First-principles data

Fr3YF7 (No. 8) by DFT (r2SCAN) → Js 0.044 T
Ti5Co4Cu (No. 123) by DFT (r2SCAN) → Js 0.22 T, spin polarization at the Fermi level 42 %
Co2MoSi (No. 123) by DFT (r2SCAN) → Js 0.29 T, spin polarization at the Fermi level 43 %
Ba2Eu2BiAsO (No. 107) by r2SCAN+rVV10 → Js 0.77 T, spin polarization at the Fermi level 65 %